formula  space group  system  method  remark  result
α-Al2O3  R-3c  Si on Al's site next to a vacancy of O  DFT-r2SCAN  Si_Al–v_O(-3) can rearrange into a lower defect; Si_Al–v_O can rearrange into a lower defect  (2-/3-) triple acceptor level above the valence band 6.78 eV
La(CN2)Cl  P21/m  interstitial N  r²SCAN with HSE06 band edges  further charges may be stable  (1-/3-) transition level above the valence band 3.00 eV; (1-/3-) transition level below the conduction band 1.66 eV
ScAlN2  Pmc21  Al vacancy  DFT-HSE06  -  (3+/1+) transition level above the valence band 1.02 eV; (3+/1+) transition level below the conduction band 3.21 eV; (1+/0) donor level above the valence band 1.41 eV; (1+/0) donor level below the conduction band 2.81 eV; (2-/3-) triple acceptor level above the valence band 1.94 eV; (2-/3-) triple acceptor level below the conduction band 2.28 eV
Cu₂CdSnTe₄  No. 121  aluminum-on-tin substitution (AlSn)  r²SCAN+rVV10 with HSE06 band edges  -  (0/1-) acceptor level above the valence band 0.04 eV; (0/1-) acceptor level below the conduction band 0.67 eV
Rb₃Tl₂I₅  No. 12  barium-on-thallium substitution (BaTl)  r²SCAN+rVV10 with HSE06 band edges  -  (1+/0) donor level above the valence band 3.68 eV; (1+/0) donor level below the conduction band 0.13 eV
monoclinic ZrO2  P21/c  Ta on Zr's site  PBE0  -  (1+/0) donor level above the valence band 4.96 eV
Si-I  -  tellurium-gold pair (TeSi–AuSi)  DFT-HSE06  -  (1+/0) donor level above the valence band 0.48 eV; (1+/0) donor level below the conduction band 0.66 eV; (0/1-) acceptor level above the valence band 0.90 eV; (0/1-) acceptor level below the conduction band 0.24 eV
Cd2GeSiP4  I-4  In on Cd's site, site 2a at 0 0 0  r²SCAN with HSE06 band edges  -  (1+/0) donor level above the valence band 2.05 eV; (1+/0) donor level below the conduction band 0.03 eV